Simulation summary

[r²SCAN+U] dwornikite (NiSO4·H2O): O 2p orbital occupancy per atom = 5.0, centroid of the occupied O 2p PDOS (E_VBM = 0) = -3.64 eV
[optB88-vdW] ordered Zn0.5Cd0.5Cl2 [No. 17]: me* = 0.44 m₀
[r2SCAN] BaRh2Sn2 [No. 70]: spectral width of the hyperbolic regime = 0.00 eV, mean ε2 over 800–2500 nm (interband only, no Drude term) = 25
[r2SCAN] Au [No. 166]: real part of the dielectric constant at a wavelength of 633 nm = -9.3, ε″(633 nm) = 3.3
[r2SCAN] Zr2ZnP [No. 11]: shear modulus G = 86.2 GPa, Young's modulus of elasticity = 214 GPa, negative ratio of transverse to axial strain = 0.24, volumetric mass density = 6.58 g/cm3, incompressibility K = 137 GPa, Ranganathan–Ostoja-Starzewski anisotropy index = 0.64
[HSE06] Ca3Zn2As4 [C2/m], (010) surface, 8.2 Å film: calculated direct gap Eg,dir = 0.701 eV
[PBEsol] CaLaAsSe [No. 160]: calculated band gap Eg = 0.63 eV
[r2SCAN] Ba3Pd2Ga9 [No. 71]: (ρλ)_max (worst transport axis) = 27.8 ×10⁻¹⁶ Ω m²
[r2SCAN] NaZnAsO4 [No. 173]: energy above hull (E_hull) = 0.0 meV/atom, cohesive energy (E_coh) = 4.10 eV per atom, volumetric mass density = 3.96 g/cm3
[r²SCAN+rVV10] Rb2MnZr2Se6 [No. 12]: energy above hull (E_hull) = 0.0 meV/atom, cohesive energy (E_coh) = 4.50 eV per atom, volumetric mass density = 4.62 g/cm3
[r2SCAN] Ca2LaMg [No. 99]: absorptive part of the interband relative permittivity at 0.5 eV = 43, absorptive part of the interband relative permittivity at 0.75 eV = 42, absorptive part of the interband relative permittivity at 1 eV = 49, absorptive part of the interband relative permittivity at 1.25 eV = 27, absorptive part of the interband relative permittivity at 1.5 eV = 21, absorptive part of the interband relative permittivity at 2 eV = 10
[r²SCAN with HSE06 band edges] Be2SnGeP4 [I-4], Al on Ge's site, in the growth that favours it most: energy of defect formation with the Fermi level at the gap centre = -0.02 eV
[r²SCAN+rVV10] Ag2PdAuI6 [P-1]: net spin moment = 0.00 μB/atom
[r²SCAN+rVV10] Ge2S3I2 [No. 147]: atomic volume = 32.7 Å³ per atom
[r2SCAN] YRu2Al2B [P4/mmm]: ħω_p,a = 3.7 eV, c-axis plasma frequency = 4.2 eV
[mTASK] LaFePdSb2 [P4/nmm]: DOS near EF (about ±0.4 eV) = 0.695 states/eV per atom